{"formula": "CeFe2Ge2", "sg": "#139", "xc": "DFT-r2SCAN", "4s-projected electron count per Ge site in the occupied bands": 1.3, "normalized first moment of the occupied Ge 4s projected density of states about EF [eV]": -9.05, "4p-projected electron count per Ge site in the occupied bands": 3.1, "normalized first moment of the occupied Ge 4p projected density of states about EF [eV]": -3.02}
{"formula": "Sr3Ni2Cu2As4", "sg": "#164", "xc": "DFT-r2SCAN", "3d-projected electron count per Ni site in the occupied bands": 8.9, "normalized first moment of the occupied Ni 3d projected density of states about EF [eV]": -1.92, "3d-projected electron count per Cu site in the occupied bands": 9.8, "normalized first moment of the occupied Cu 3d projected density of states about EF [eV]": -3.16, "4s-projected electron count per As site in the occupied bands": 1.7, "normalized first moment of the occupied As 4s projected density of states about EF [eV]": -11.21}
{"formula": "SrFeGe3", "sg": "#107", "xc": "DFT-r2SCAN", "3d-projected electron count per Fe site in the occupied bands": 6.8, "normalized first moment of the occupied Fe 3d projected density of states about EF [eV]": -2.44, "4s-projected electron count per Ge site in the occupied bands": 1.6, "normalized first moment of the occupied Ge 4s projected density of states about EF [eV]": -8.43, "4p-projected electron count per Ge site in the occupied bands": 3.0, "normalized first moment of the occupied Ge 4p projected density of states about EF [eV]": -3.13}
{"formula": "C18H16ClN2OP", "sg": "P-1", "xc": "r2SCAN+rVV10", "2p-projected electron count per C site in the occupied bands": 2.9, "C 2p-band center vs. VBM (occupied states) [eV]": -5.39, "1s-projected electron count per H site in the occupied bands": 0.7, "H 1s-band center vs. VBM (occupied states) [eV]": -6.48, "3p-projected electron count per P site in the occupied bands": 1.8, "P 3p-band center vs. VBM (occupied states) [eV]": -6.01}
{"formula": "C24H30Fe4O14", "sg": "#2", "xc": "r2SCAN+rVV10", "2p-projected electron count per O site in the occupied bands": 4.8, "O 2p-band center vs. VBM (occupied states) [eV]": -5.26}
{"formula": "Hg6Ge2O7", "sg": "#12", "xc": "DFT-r2SCAN", "5d-projected electron count per Hg site in the occupied bands": 9.9, "Hg 5d-band center vs. VBM (occupied states) [eV]": -5.44, "4s-projected electron count per Ge site in the occupied bands": 0.5, "Ge 4s-band center vs. VBM (occupied states) [eV]": -7.56, "4p-projected electron count per Ge site in the occupied bands": 1.0, "Ge 4p-band center vs. VBM (occupied states) [eV]": -4.37}
{"formula": "Ti2Co2BiSb", "sg": "#6", "xc": "DFT-r2SCAN", "6p-projected electron count per Bi site in the occupied bands": 3.7, "Bi 6p-band center vs. VBM (occupied states) [eV]": -3.32, "5s-projected electron count per Sb site in the occupied bands": 1.5, "Sb 5s-band center vs. VBM (occupied states) [eV]": -10.01, "5p-projected electron count per Sb site in the occupied bands": 3.8, "Sb 5p-band center vs. VBM (occupied states) [eV]": -3.52}
{"formula": "KNaPbF6", "sg": "#163", "xc": "DFT-r2SCAN", "3p-projected electron count per K site in the occupied bands": 6.0, "K 3p-band center vs. VBM (occupied states) [eV]": -8.47, "6s-projected electron count per Pb site in the occupied bands": 0.8, "Pb 6s-band center vs. VBM (occupied states) [eV]": -5.27, "6p-projected electron count per Pb site in the occupied bands": 0.7, "Pb 6p-band center vs. VBM (occupied states) [eV]": -2.10}